DFT results

- RbHgSb [P6$_3$/mmc]: r2SCAN+rVV10 hull distance 0.0 meV/atom, cohesive energy (E$_{coh}$) 1.91 eV per atom, total DOS at the Fermi energy 0.03 per eV per atom, bare Sommerfeld coefficient 0.21 mJ/(mol K²), crystal density 6.26 g cm⁻³, ΔH$_f$ (incl. SOC) -0.483 eV per atom
- BiSbS$_3$ [Pnma]: r2SCAN+rVV10 C$_v$(50 K) 44.5 J/(mol K), C$_v$(100 K) 81.5 J/(mol K), C$_v$(200 K) 109.5 J/(mol K), C$_v$(298 K) 117.5 J/(mol K), C$_v$(600 K) 123.0 J/(mol K), C$_v$(1000 K) 124.0 J/(mol K)
- K$_3$U$_2$ZrO$_9$ [P3m1]: r2SCAN+U vibrational entropy at 50 K 27 J/(mol K), vibrational entropy at 100 K 110 J/(mol K), vibrational entropy at 200 K 268 J/(mol K), vibrational entropy at 298 K 388 J/(mol K), vibrational entropy at 600 K 628 J/(mol K), vibrational entropy at 1000 K 814 J/(mol K)
- Ni$_7$Ge$_4$ [Imm2]: r2SCAN, harmonic band-edge frequency ratio f$_{upper}$/f$_{lower}$ of the first phononic bandgap calculated with r2SCAN (1 if no gap exists) 1, E$_{ZPE}$ (r2SCAN) 32.6 meV/atom, S$_{vib}$(298 K, r2SCAN) 365 J/(mol K)
- amorphous Ge5Te80Se15: r2SCAN+rVV10 (remark: a learned potential made the glass) lattice vibrational entropy at room temperature 6.06 k_B per atom, zero-point energy 17.8 meV/atom
- RuIr$_3$ [Pm$\bar{3}$m]: PBEsol+DMFT electronic specific heat coefficient 9.120 mJ/(mol K²)
- SrCuCrS$_3$ [Cmcm]: r2SCAN C$_v$(50 K) 34.8 J/(mol K), C$_v$(100 K) 83.4 J/(mol K), C$_v$(200 K) 125.4 J/(mol K), C$_v$(298 K) 138.0 J/(mol K), C$_v$(600 K) 146.4 J/(mol K), C$_v$(1000 K) 148.8 J/(mol K)
- 3R-calcium disilicide (CaSi2): PET-MAD, by thermodynamic integration melting point predicted by a universal machine-learning interatomic potential 1200 K, uMLIP-predicted latent heat of melting 60.3 kJ/mol, ΔV/V on melting (uMLIP) 0.6 % [experiment: CaSi2 (hexagonal, R-3m): melting point = 1040 °C]
- TaNi$_3$Ge$_2$ [P6$_3$/mmc]: PBEsol+DMFT electronic specific heat coefficient 9.096 mJ/(mol K²)
- Ba3PdIn3Sn2 [P-62m]: r2SCAN hull distance 103 meV/atom, cohesive energy (E$_{coh}$) 3.29 eV per atom, total DOS at the Fermi energy 0.57 per eV per atom, bare Sommerfeld coefficient 12.06 mJ/(mol K²), crystal density 6.49 g cm⁻³, ΔH$_f$ (incl. SOC) -0.631 eV per atom
- La4CoIr3Ge4 [I-42m]: PBEsol+DMFT electronic specific heat coefficient 38.76 mJ/(mol K²)
- SrPtAuBi$_2$ [P2$_1$/m]: r2SCAN+rVV10 hull distance 84 meV/atom, cohesive energy (E$_{coh}$) 3.92 eV per atom, total DOS at the Fermi energy 0.39 per eV per atom, bare Sommerfeld coefficient 4.65 mJ/(mol K²), crystal density 11.23 g cm⁻³, ΔH$_f$ (incl. SOC) -0.474 eV per atom